First-principles data

According to r2SCAN+rVV10, Ir1 Te1 Th2 (#194) has a net moment of 0.00 μB per atom. According to r2SCAN+D3(BJ), the (100) facet of Br5 Cs2 F1 Re1 (#107) (14.9 Å thin film) (remark: not the ground state) has a net moment of 0.33 μB per atom. According to DFT-r2SCAN, Co1 Hf2 In1 (#12) has a net moment of 0.00 μB per atom. According to DFT-r2SCAN, Al1 B2 Hf2 Mn5 (#127) has a net moment of 0.92 μB per atom. At the DFT-r2SCAN level, RbKBi2O6 (P4/mmm) shows a net moment of 0.00 μB per atom. At the DFT-r2SCAN level, Co2 Fe1 Pt6 (#12) shows a net moment of 1.05 μB per atom. At the DFT-r2SCAN level, Na2 Pd1 Se2 (#36) shows a net moment of 0.00 μB per atom. According to DFT-HSE06, B1 F1 N2 Sr2 (#62) has a net moment of 0.00 μB per atom. At the DFT (LDA) level, Sc2 Si4 Ti3 (#62) shows a net moment of 0.00 μB per atom. According to HSE06+D3, PbS (Pnma) has a net moment of 0.00 μB per atom. According to DFT-r2SCAN, Co2 Ge2 Lu1 (#139) has a net moment of 0.00 μB per atom. At the r2SCAN+rVV10 level, Cl6 Pa1 Pb1 (#12) shows a net moment of 0.12 μB per atom. According to r2SCAN+U, Mn3 O6 Sr1 (#9) has a net moment of 1.10 μB per atom. According to r2SCAN+U, Cu2 F6 K1 Tl1 (#97) has a net moment of 0.00 μB per atom. According to DFT-r2SCAN, Co2 In1 La6 (#71) has a net moment of 0.00 μB per atom. At the DFT-r2SCAN level, Li1 Sb1 Se2 (#166) shows a net moment of 0.00 μB per atom.